DFT results

Crystal	Symmetry	Method	Remark	Result
trigonal BiGaSeO<sub>6</sub>	P312	PBEsol	-	volume of the unit cell 108.3 Å³; number of atoms in the cell 9
In2GaTeSe2	Cm	MACE-MPA-0+D3(BJ) (machine-learned potential)	-	volume of the conventional unit cell (24 atoms) 712.9 Å³; volume per atom 29.71 Å³
Fe3Co3Ga2	Pmmm	r2SCAN	-	unit-cell volume 93.92 Å³; number of atoms in the cell 8
C3Si5	P3m1	PBE	-	volume of the conventional unit cell 94.20 Å³; number of atoms in the cell 8
tetragonal Hf<sub>3</sub>ScAg<sub>4</sub>	I4mm	SOGGA11	-	cell volume V 327.6 Å³; number of atoms in the cell 16
Sr3SnO4	Pmn21	r2SCAN	-	unit cell volume (Z = 2) 275.2 Å³; volume per atom 17.20 Å³
VMoTaO6	P42nm	r2SCAN	not the ground state	volume of the unit cell (18 atoms) 200.2 Å³
Ag2B2TeSe3	C2	HSE06	-	volume of the unit cell 322.9 Å³; number of atoms in the cell 16
hexagonal TiPdSi	P-6m2	PBEsol	-	conventional cell volume 43.17 Å³; number of formula units Z 1
tetragonal KSrTiNbO<sub>6</sub>	P4mm	r2SCAN	-	cell volume V 250.2 Å³; number of atoms in the cell 20
LaOsH6	R-3m	MACE-MPA-0 (machine-learned potential)	doubtful: it relaxed to a cell whose proportions differ from the given one's by over 8%	unit cell volume (hexagonal axes) 218.7 Å³; number of formula units Z 3
monoclinic Ba<sub>10</sub>SbP<sub>7</sub>	C2	r2SCAN+rVV10	-	unit cell volume 1202 Å³; number of formula units Z 2
La2ZnO4	P42/ncm	r2SCAN	-	conventional cell volume 394.2 Å³; number of atoms in the cell 28
AuAsS2	P-1	r2SCAN	-	unit cell volume 201.2 Å³; number of formula units Z 2
tetragonal Ir<sub>2</sub>ZnAl	P4/mmm	PET-OMat-S (machine-learned potential)	-	unit-cell volume 55.29 Å³; number of atoms in the cell 4; volume per atom 13.82 Å³
bct In	-	PBEsol	-	cell volume V 51.33 Å³; number of atoms in the cell 2